Calculated properties

Q: What does HSEsol give for Mg2Ni10As3P (No. 5)?
A: The volume of the unit cell is 400.6 Å³ and the number of formula units Z is 2.

Q: What does r2SCAN give for Ni2Li (No. 164)?
A: The volume of the conventional unit cell (3 atoms) is 33.09 Å³ and the volume per atom is 11.03 Å³.

Task: estimate the r2SCAN+D4 result for tellurium(IV) oxide (No. 19).
Answer: unit cell volume 184.3 Å³ and number of formula units Z 4

Task: estimate the MACE-MPA-0 (machine-learned potential) result for CrIr2 (No. 12).
Answer: cell volume V (Z = 2) 82.07 Å³

Task: estimate the SevenNet-0 (machine-learned potential) result for Ti9InGa2N3 (No. 164).
Answer: conventional cell volume 212.8 Å³, number of formula units Z 1 and volume per atom 14.19 Å³

Q: What does PBEsol give for CsNa2TaSeS3 (No. 8)?
A: The volume of the unit cell (16 atoms) is 470.4 Å³.

Q: What does LDA give for Mg2AgCd (No. 225)?
A: The conventional cell volume is 290.2 Å³ and the number of formula units Z is 4.

Task: estimate the PBE result for K2HBr (P4/mmm).
Answer: cell volume 132.0 Å³ and number of atoms in the cell 4

Q: What does LDA give for NbWHf2O8 (No. 6)?
A: The volume of the conventional unit cell is 140.6 Å³, the number of atoms in the cell is 12 and the volume per atom is 11.72 Å³.

Task: estimate the PBEsol result for Pb2SSe (No. 123).
Answer: unit cell volume 108.4 Å³ and number of formula units Z 1

Q: What does r2SCAN give for CsKLiBiO3 (No. 11)?
A: The unit cell volume (14 atoms) is 297.6 Å³.

Q: What does rev-vdW-DF2 give for TeO2H2 (No. 123) (remark: doubtful: two programs disagree under rev-vdW-DF2)?
A: The unit cell volume is 114.5 Å³ and the number of atoms in the cell is 5.

Task: estimate the r2SCAN result for ScCoIr (Imma).
Answer: conventional cell volume (Z = 4) 182.6 Å³

Q: What does r2SCAN give for normal spinel magnesium orthostannate (No. 227)?
A: The unit cell volume is 628.7 Å³, the number of atoms in the cell is 56 and the volume per atom is 11.23 Å³.

Task: estimate the r2SCAN result for Cs2RbInF6 (No. 225).
Answer: volume of the unit cell 847.6 Å³ and number of atoms in the cell 40

Q: What does HSE03 give for Pd4In (No. 74)?
A: The unit cell volume is 320.9 Å³, the number of atoms in the cell is 20 and the volume per atom is 16.05 Å³.

Task: estimate the HISS result for In2Ge2Ga2TeSe5 (No. 38).
Answer: volume of the unit cell 569.6 Å³ and number of formula units Z 2

Q: What does TM give for Au6BBi2 (No. 225)?
A: The cell volume (Z = 4) is 666.3 Å³.

Task: estimate the PBEsol+D3(BJ)-ATM result for krypton (No. 229).
Answer: cell volume V 94.70 Å³, number of atoms in the cell 2 and volume per atom 47.35 Å³

Task: estimate the vdW-DF3-opt2 result for Mg4O3(OH)2 (No. 164).
Answer: unit-cell volume (Z = 1) 95.70 Å³

Task: estimate the PBE result for moly disulfide (No. 194).
Answer: unit cell volume (6 atoms) 132.8 Å³

Q: What does LDA give for Cs2Rb2TlBr5 (No. 5)?
A: The unit cell volume (20 atoms) is 787.6 Å³ and the volume per atom is 39.38 Å³.

Task: estimate the r2SCAN+rVV10 result for Ba3In2Sn2Cl2 (No. 194).
Answer: unit cell volume (Z = 2) 602.1 Å³ and volume per atom 33.45 Å³

Task: estimate the r2SCAN+rVV10 result for Cs2WO(O2)F4 (No. 36).
Answer: unit cell volume 752.0 Å³ and number of formula units Z 4

Task: estimate the PBEsol result for Cs3KNiO4 (No. 8).
Answer: volume of the unit cell 389.3 Å³ and number of formula units Z 2

Q: What does MACE-MPA-0 (machine-learned potential) give for rock-salt indium(II) selenide?
A: The volume of the conventional unit cell (Z = 4) is 211.8 Å³.

Q: What does PBE give for Cs2Au3In (No. 51)?
A: The volume of the conventional unit cell is 387.1 Å³, the number of atoms in the cell is 12 and the volume per atom is 32.26 Å³.

Task: estimate the PBEsol result for Ag2Pd3Sn (C2/m).
Answer: unit cell volume 192.1 Å³ and number of formula units Z 2

Q: What does r2SCAN give for Au2Ni3AgIn2 (No. 21)?
A: The cell volume is 246.6 Å³, the number of atoms in the cell is 16 and the volume per atom is 15.42 Å³.

Q: What does PBE give for SnSTe (No. 216)?
A: The unit cell volume is 1427 Å³ and the number of atoms in the cell is 48.

Q: What does LAK give for zinc-blende GaP (F-43m)?
A: The cell volume (8 atoms) is 167.6 Å³.

Q: What does TPSS give for RuPt3 (Cmmm)?
A: The unit-cell volume (Z = 2) is 119.2 Å³.